Simulation summary

Ga8Fe2Ce [Pbam, no. 55] by r2SCAN => magnetic moment 0.00 μB per formula unit